Computed values

[DFT-r2SCAN] vanadium silicide (V₂Si) (Pnma, #62), (1 0 0) surface, Si-terminated, with V beneath: surface relaxation Δz of the outer Si atoms (relative to the slab center, outward positive) = 0.05 Å
[DFT-PBEsol] strontium copper oxide (SrCu₂O₄) (Pmna, #53), same cell size and shape as CaCu₂O₄: calculated energy band gap = 0.6 eV
[DFT-r2SCAN] La-V-Fe compound LaV₂Fe₉ (R3̄m, #166): ⟨q_Bader⟩(La) = 1.27 e, ⟨q_Bader⟩(V) = 0.83 e, ⟨q_Bader⟩(Fe) = -0.33 e
[r2SCAN+rVV10] NaP15 (P-1), (001) surface, ending in P over 2 P, 2 P, P and P: surface formation energy = 0.2 J m-2
[DFT-HSE06] ordered Hf₀.₅Ti₀.₅O₂ (P1̄, #2), O vacancy defect (Vac_O), site multiplicity 2, Wyckoff letter i, coordinates 0.29, 0.04, 0.38 (remark: further charges may be stable): ZPL energy for hole capture by the +1 charge state = 3.50 eV, E_rel (h⁺ capture at q = +1) = 1.13 eV, average vibrational quantum for hole capture by a center of charge +1 = 65 meV, Huang–Rhys factor S (lower bound, hole capture, q = +1) = 17.4, classical activation energy for non-radiative capture of a hole by the defect with charge +1 = 1.25 eV, luminescence peak if a centre of charge +1 captures a hole radiatively = 2.37 eV
[DFT-HSE06] Sc₂Si₉B₃₆C (Cm, #8), (1 1 0) surface, SiB₂-terminated, with 2 B beneath, from the bulk band edges: E_vac − E_CBM = 4.5 eV
[r2SCAN shifted to the HSE06 gap + SOC] bismuth gold sulfide (BiAuS₂) (P1, #1): calculated energy difference ΔE (absorption onset minus band gap) = 0.44 eV, direct optical absorption onset E_onset at 10 μm⁻¹ = 1.78 eV, direct absorption coefficient at 589 nm = 25 per μm, theoretical maximum power conversion efficiency of a 0.5 μm thick solar cell from direct absorption = 19.9 %
[DFT-r2SCAN] niobium sulfide (Nb₅S₂) (C2/c, #15): L* value = 80, colour parameter a* = 0.00, yellowness (b*) = 1, CIE 1976 a,b chroma = 1
[DFT-r2SCAN] Ca2Au3Zn6 (P-62m) (remark: metallic, and in good metals electrons carry most of the heat): ratio of bulk to shear moduli (K/G) = 3.57, longitudinal wave speed cL = 3.38 km s⁻¹, shear sound velocity = 1.53 km s⁻¹, average sound velocity = 1.72 km s⁻¹, ΘD = 191 K, minimum phonon thermal conductivity = 0.50 W/(m K)
[DFT-HSE06] CaCm(PO₄)₂ (P1̄, #2): calculated band gap in one spin channel = 6.72 eV
[r2SCAN+rVV10] Cr3RhTe8 (R-3m): total magnetic moment per atom = 0.6 μ_B/atom
[DFT-r2SCAN] cubic Laves phase LuCo2 (Fd-3m), (311) surface: surface formation energy = 1.8 J m-2